We ran derived from G0W0@r²SCAN on rhombohedral tungsten disulfide [R3̄m] (start: r²SCAN) and found that its calculated abs(E_g(G0W0) − 1.7 eV) is 0.07 eV.